| formula | space group | case | functional | unpaired electron count at charge +2 | unpaired electron count at charge +1 | unpaired electron count at charge 0 | unpaired electron count at charge -1 | unpaired electron count at charge -2 |
|---|---|---|---|---|---|---|---|---|
| BaLa<sub>2</sub>O<sub>4</sub> | Fd-3m | V<sub>Ba</sub> | r2SCAN with HSE06 band edges | 2 | 1 | 0.00 | 1 | 0.00 |